DFT results

| Crystal | Symmetry | System | experimental value | Theory | Remark | Result |
|---|---|---|---|---|---|---|
| orthorhombic Hf1 Mo1 N2 | Pmma | - | - | HSE | doubtful: it includes the strain energy of another functional's geometry | formation energy -1.03 eV per atom |
| cubic pyrochlore Bi2Ti2O7 | - | - | - | r²SCAN | has imaginary modes | high-frequency dielectric constant 7.43; RI 2.73; linear birefringence 0.000; electronic zero-frequency reflectivity R(0) 0.215; electronic polarizability 22.4 Å³ per formula unit; ωLO,max 643 cm^-1 |
| orthorhombic B1 Mn2 Tc1 | Cmcm | - | - | r²SCAN | - | ρ 8.22 g/cc; E_coh per atom 5.01 eV per atom; Fermi-level density of states 0.301 per eV per atom |
| α-Mg3N2 | - | substitutional P on the N site (PN), site 8a at 0 0 0 | - | DD-RSH-CAM | - | (1+/2+) charge transition level above the VBM 0.35 eV; (1+/2+) charge transition level below the CBM 3.00 eV; (0/1+) charge transition level above the VBM 0.93 eV; (0/1+) charge transition level below the CBM 2.42 eV |
| cubic Cu3TaS4(110) covered by rhombohedral GeSb2Te4(0001) | - | - | - | r2SCAN+rVV10 | - | interface separation energy 0.49 J/m2; shortest distance across the interface 2.48 Å; dipole-induced potential shift at the interface -0.37 eV |
| orthorhombic As1 Cd1 P1 Si1 | I2_12_12_1 | neutral Si vacancy (VSi), Si-rich | - | r²SCAN | ends as As on Si's site beside a vacancy of As | total moment difference (final − initial) 0.0 μB |
| KCa2TaO5 | Immm | - | - | CAM-B3LYP | - | compression modulus 122 GPa |
| orthorhombic In5 Mg1 Sr6 | Immm | - | - | r²SCAN | - | magnetic moment per atom 0.00 μ_B/atom |
| monoclinic As1 Cl1 O4 Th1 | C2/m | - | - | r²SCAN | - | B/G ratio 3.30; longitudinal sound velocity vL 4.84 km s⁻¹; S-wave velocity VS 2.25 km s⁻¹; average acoustic velocity 2.53 km s⁻¹; Debye temperature θD 292 K; κ_min 0.78 W/mK |
| hexagonal Al3 C1 Zr5 | P6_3/mcm | - | - | r²SCAN | - | sum of the 0 K compliance matrix elements S11 and S12 4.35 1/TPa; elastic compliance constant s13 at T = 0 K -1.88 1/TPa; elastic compliance constant s33 at T = 0 K 8.16 1/TPa |
| monoclinic In1 Mo1 O4 | P2_1/c | - | - | r2SCAN+U | - | specific heat at constant volume at 298 K 0.414 J g⁻¹ K⁻¹ |
| C15 HfCr2 | - | - | HfCr2 (C14, P63/mmc): density = 10.2 g/cm³ | r²SCAN | - | ρ 9.96 g/cc; energy relative to competing phases 85 meV per atom; E_coh per atom 4.36 eV per atom; Fermi-level density of states 0.43 per eV per atom |
| monoclinic Be1 Cs1 I4 In1 | P2_1/m | - | - | r2SCAN+rVV10 | - | mean Cs Bader volume 40.4 Å^3; mean Be Bader volume 2.6 Å^3; mean In Bader volume 31.1 Å^3; mean I Bader volume 49.7 Å^3 |
| orthorhombic C4 Cu1 Zr6 | Cmcm | - | - | r²SCAN | - | interband imaginary permittivity ε″ at 3 eV 12; interband imaginary permittivity ε″ at 5 eV 9.2 |
| Re(0001) on Ti-ended Ti2AlC(0001) (211 MAX structure) | - | - | - | r2SCAN+rVV10 | this method failed its lab check | work of interfacial separation per unit area 5.16 J/m2; work of adhesion (limited to the metal's work of cohesion) 5.16 J/m2; contact angle θ 52 deg |
| ErInO3 | P63cm | - | - | r2SCANh | - | low-frequency dielectric constant 12.3 |